Computed values

AgPtTe$_4$ (P2/m, monoclinic) was studied in r2SCAN+rVV10, where its plasma frequency ω$_p$ equals 4.05 eV, its root mean square (RMS) electron velocity on the Fermi surface equals 6.23 ×10⁵ m/s, its figure of merit ρ$_{0λ}$ equals 20.1 ×10⁻¹⁶ Ω m², its smallest intraband plasma frequency equals 3.33 eV, its plasma frequency along the direction where it is highest equals 4.49 eV and its figure of merit ρλ along the optimal transport axis equals 16.1 ×10⁻¹⁶ Ω m². Within DFT (r2SCAN), CaHfN2 (R-3m) is found to have a Debye-averaged speed of sound of 4.66 km s⁻¹, a longitudinal sound velocity along the fastest direction of 7.11 km s⁻¹, a minimum sound velocity over all directions of 3.95 km s⁻¹, a polycrystalline specific acoustic impedance ρv_L of 54.0 MRayl and a minimum lattice thermal conductivity at 300 K (Cahill model) of 1.25 W/m-K. Within r2SCAN+rVV10, C$_{12}$H$_{30}$N$_4$O$_4$ (P$\bar{1}$, triclinic) is found to have a modulus of rigidity (G) of 6.8 GPa, a Young's modulus of elasticity of 18.0 GPa, a Poisson ratio of 0.33, a D$_{calc}$ of 1.29 g/cc, an inverse volume compressibility of 14.2 GPa and an A$_U$ of 6.3. Within DFT (r2SCAN), Fe$_2$Si$_3$ (P$\bar{3}$m1, trigonal) is found to have a resistivity–mean free path product along the worst axis of 11.2 ×10⁻¹⁶ Ω m². amorphous As15Se85 was studied in r2SCAN+rVV10 (remark: a learned potential made the glass), where its material density equals 4.246 g/cc, its Young's modulus of elasticity equals 12.039 GPa, its average atomic coordination equals 2.156, its average bond distance equals 2.385 angstrom and its energy of formation from the elements equals 0.051 eV atom⁻¹. BiCu2O2(PO4) (Pnma) was studied in DFT (r2SCAN), where its modulus of rigidity (G) equals 46.8 GPa, its Young's modulus of elasticity equals 123 GPa, its Poisson ratio equals 0.31, its D$_{calc}$ equals 6.44 g/cc, its inverse volume compressibility equals 105 GPa and its A$_U$ equals 0.73. Within DFT (LDA), SrPt$_2$Cd$_3$ (P6/mmm, hexagonal) (remark: doubtful: it includes the strain energy of another functional's geometry) is found to have a formation energy from the elements of -0.44 eV atom⁻¹. MgSnPSb (I2$_1$2$_1$2$_1$, orthorhombic) was studied in OFR2, where its computed minimum direct band gap equals 0.589 eV. Re$_{25}$Ge$_4$ (I$\bar{4}$3m, cubic) was studied in DFT (r2SCAN), where its D$_{calc}$ equals 18.84 g/cc, its cohesive energy (E$_{coh}$) equals 6.90 eV atom⁻¹ and its total DOS at the Fermi energy equals 0.841 per eV per atom. Within DFT (r2SCAN), Pd$_6$Ga$_2$B (Fm$\bar{3}$m, cubic) is found to have a DOS at the Fermi level of 0.40 per eV per atom. Within SevenNet-l3i5 (machine-learned potential), Si$_2$SO$_3$ (C2, monoclinic) (ordered, space group C2, 38% unlike pairs) is found to have a formation energy from the elements of -2.20 eV atom⁻¹. Sc$_2$FeCuC (P4/mmm, tetragonal) was studied in DFT (r2SCAN), where its 3d-projected electron count per Sc site in the occupied bands equals 1.9, its occupied Sc 3d band center relative to the Fermi level equals -2.03 eV, its 3d-projected electron count per Fe site in the occupied bands equals 6.7, its occupied Fe 3d band center relative to the Fermi level equals -2.33 eV, its 3d-projected electron count per Cu site in the occupied bands equals 9.7 and its occupied Cu 3d band center relative to the Fermi level equals -2.85 eV. MgPdAl$_3$ (Pnma, orthorhombic) was studied in DFT (r2SCAN), where its unscreened free-electron (Drude) plasma energy equals 4.80 eV, its lowest unscreened intraband plasma energy over electric-field directions equals 3.89 eV, its lowest-energy plasmon equals 15.37 eV, its −ε′/ε″ (633 nm) equals 0.43, its absorptance averaged over the solar spectrum in the opaque limit equals 29 % and its fraction of daylight transmitted by a 10-nm-thick film equals 15 %. HfNb$_2$O$_7$ (Pa$\bar{3}$, cubic) (under 6 GPa pressure) was studied in TPSSh, where its computed E$_{gap}$ equals 5.20 eV. YScO$_2$Te (P2$_1$/m, monoclinic) was studied in DFT (r2SCAN), where its C$_{46}$ equals -13.0 GPa. Within DFT (r2SCAN), SrLa12Co6 (Im-3) is found to have a Sr atomic magnetic moment μ(Sr) of 0.06 Bohr magnetons. Sc$_3$PdIn$_3$Ge$_2$ (P$\bar{6}$2m, hexagonal) was studied in DFT (r2SCAN), where its mean Sc Bader volume equals 12.7 Å³, its mean Pd Bader volume equals 22.3 Å³, its mean In Bader volume equals 21.9 Å³ and its mean Ge Bader volume equals 27.1 Å³. IrHfBa2O6 (R-3m, rhombohedral) was studied in DFT (r2SCAN), where its computed SOC-corrected band gap equals 0.00 eV. Within r2SCAN+rVV10, Ag$_5$Te$_2$Se (C2/c, monoclinic) is found to have a computed E$_{gap}$ of 0.00 eV. Within DFT (r2SCAN), the MgCo$_6$P$_4$ (10$\bar{1}$0) surface (P$\bar{6}$m2, hexagonal) (outermost layer a half-occupied layer of Mg, subsurface 2 Co) is found to have a workfunction of 3.78 eV. Within r2SCAN+U shifted to the HSE06 gap, Sr$_2$FeCrO$_6$ (P1, triclinic) is found to have a n(0) of 2.62, an ε$_∞$ of 6.89, a refractive index at a wavelength of 589 nm of 3.27, a Δn (long-wavelength limit) of 0.347, a Δn at 589 nm of 1.101 and an E$_{onset}$ (direct absorption, α = 1/μm) of 1.75 eV. Ni$_2$Co$_3$Te$_3$O$_{16}$ (Cm, monoclinic) was studied in r2SCAN+U, where its 3d-projected electron count per Ni site in the occupied bands equals 8.2, its occupied Ni 3d band center relative to the valence band maximum equals -2.91 eV, its 3d-projected electron count per Co site in the occupied bands equals 7.0, its occupied Co 3d band center relative to the valence band maximum equals -3.43 eV, its 5s-projected electron count per Te site in the occupied bands equals 0.8 and its occupied Te 5s band center relative to the valence band maximum equals -10.55 eV. Within DFT (r2SCAN), Mg$_2$AuGe (P4/mmm, tetragonal) is found to have a gold 5d density of states at the Fermi energy per eV per gold atom of 0.070, a germanium 4s density of states at the Fermi energy per eV per germanium atom of 0.043 and a germanium 4p density of states at the Fermi energy per eV per germanium atom of 0.62. Fe$_5$Co$_6$Si (Immm, orthorhombic) (u: 5.6, double counting: fixed, bands: pbesol, kelvin: 600) was studied in PBEsol+DMFT at 600 K with U = 5.6 eV and a fixed double counting, where its smaller of the magnetic-ion shares of the valence and conduction band edge states in DMFT, taken as 0 when no gap exists or a wide band sets it equals 0.00 %.